First-principles data

r²SCAN+rVV10 run on KRhHCl6 [P1] finished: splitting between the top valence band and the next same-spin band = 0.01 eV
r²SCAN+U run on rhombohedral SrCoP2O8 [R-3] finished: splitting between the top valence band and the next same-spin band = 0.01 eV
r²SCAN run on monoclinic OsRb4O4 [C2/m] finished: splitting between the top valence band and the next same-spin band = 0.00 eV
r²SCAN+rVV10 run on orthorhombic OsSe2Cl12 [Fdd2] finished: splitting between the top valence band and the next same-spin band = 0.35 eV
r²SCAN+rVV10 run on monoclinic Pt2CoRb2Se4 [C2/m] finished: splitting between the top valence band and the next same-spin band = 0.11 eV
r²SCAN run on monoclinic HgRb4F7 [C2/m] finished: splitting between the top valence band and the next same-spin band = 0.00 eV
r²SCAN run on tetragonal NbIrMgO6 [P42nm] finished: splitting between the top valence band and the next same-spin band = 0.00 eV
r²SCAN+rVV10 run on monoclinic FeN2F2 [C2/m] finished: splitting between the top valence band and the next same-spin band = 2.05 eV